DFT results

hybrid DFT (HSE06) gives Ga4NP2As (Pmm2) (on the lattice of Ga4NP2Sb) a minimum optical phonon frequency ω$_{min}$ at the Γ point (imaginary modes negative) of 76.54 1/cm. r²SCAN+rVV10 with HSE06 band edges gives Cmc21 BaZnF4(010) on Pm-3m BaSnO3(110), fit 2 a valence band offset E$_{v}$(film) − E$_{v}$(substrate) of -1.65 eV and a conduction band offset E$_{c}$(film) − E$_{c}$(substrate) of 2.93 eV. DFT (r2SCAN) predicts that Hf$_{3}$TaRu$_{2}$ (P4/mmm) has a ⟨q$_{Bader}$⟩(Hf) of 1.32 e, a ⟨q$_{Bader}$⟩(Ta) of -0.75 e and a ⟨q$_{Bader}$⟩(Ru) of -1.61 e. r²SCAN+rVV10 predicts that Cs2TcCl5F (I4mm) has a 5p-projected electron count per Cs site in the occupied bands of 6.0, a DOS-weighted average of E − E$_{VBM}$ over occupied Cs 5p states of -6.35 eV, a 4d-projected electron count per Tc site in the occupied bands of 5.0, a DOS-weighted average of E − E$_{VBM}$ over occupied Tc 4d states of -2.78 eV, a 3p-projected electron count per Cl site in the occupied bands of 5.5 and a DOS-weighted average of E − E$_{VBM}$ over occupied Cl 3p states of -2.01 eV. r²SCAN+rVV10 gives UTe2I2 (C2/m) a cell volume per atom of 38.7 Å3/atom. r²SCAN+U+rVV10 gives In$_{2}$CrSnBr$_{6}$ (P$\bar{1}$) a valence band effective density of states N$_{v}$ at 300 K of 2.4e+20 per cm³, a spacing between the uppermost valence band and the next one of like spin of 0.10 eV and a splitting between the highest spin-up and highest spin-down valence states of 0.21 eV. hybrid DFT (HSE06) gives B on Si's site next to Hf on Si's site in beta-Si3N4 (P63/m) (remark: some electrons of B_Si–Hf_Si(-2) may be the host's own) a total magnetic moment in charge state -2 of 1 Bohr magnetons. r²SCAN + spin-orbit coupling gives Rb2CeCu2Se4 (C2/m, monoclinic) a spin-splitting energy ΔE (VB) of 0.00 meV, a linear-in-k valence-band spin-splitting parameter of 0.00 eV Å, a spin-orbit-induced spin splitting in the conduction band of 0.00 meV and a coefficient α of the linear-in-k spin splitting in the conduction band of 0.00 eV Å. r²SCAN+rVV10 predicts that CaMn$_{2}$Bi$_{2}$ (P$\bar{3}$m1) has a conduction-band effective mass of 0.96 m₀. r²SCAN+rVV10 predicts that non-crystalline Ge$_{22}$As$_{14}$Te$_{11}$Se$_{53}$ (at.%) (remark: a learned potential made the glass) has a mass density ρ$_{m}$ of 4.424 g/cm3, a Young's modulus of elasticity of 16.571 GPa, an average coordination number Z of 2.580, a mean bond length ⟨d⟩ of 2.435 Å and an energy of formation of -0.119 eV atom⁻¹. r²SCAN+rVV10 predicts that Ca$_{4}$SbAsI$_{2}$ (P2/m) has a formation energy relative to the convex hull of 19 meV/atom, a cohesive energy of 3.76 eV atom⁻¹, a mass per unit volume of 3.93 g/cm3 and a DFT+SOC formation energy of -1.548 eV atom⁻¹. DFT (r2SCAN) gives ordered Pt$_{3}$In$_{0.75}$Ga$_{0.25}$ (P4/mmm) an unscreened plasma frequency of 4.15 eV, a square root of the mean-square Fermi velocity of 3.70 ×10⁵ m/s, a ρ$_{0λ}$ product of 11.6 ×10⁻¹⁶ Ω m², a min. plasma freq. of 3.57 eV, a largest intraband plasma frequency of 4.41 eV and a resistivity–mean free path product along the best axis of 10.4 ×10⁻¹⁶ Ω m².